Calculated properties

hexagonal Pd2Ge in P-62m; r²SCAN; cell volume (9 atoms): 135.6 Å³
kesterite Cu2ZnSnS4; PBEsol; volume of the conventional unit cell: 311.0 Å³; number of atoms in the cell: 16
VReO4 in C2/m, monoclinic; r²SCAN; cell volume V (Z = 4): 247.2 Å³
zinc-blende HgS; PET-OMat-S+D3(BJ) (machine-learned potential); volume of the conventional unit cell: 207.5 Å³; number of formula units Z: 4; volume per atom: 25.93 Å³
CuTcO4 in Cmcm; r²SCAN+rVV10; cell volume: 302.2 Å³; number of formula units Z: 4
GeSb2S4 in I-4m2, tetragonal; PET-OMAD-S (machine-learned potential); volume of the unit cell: 313.4 Å³; number of formula units Z: 2
Na2LiBN2 in C2/m; r²SCAN; volume of the conventional unit cell (24 atoms): 283.0 Å³
SrGe2O5 in Pnma, orthorhombic; r²SCAN; unit cell volume: 470.7 Å³; number of atoms in the cell: 32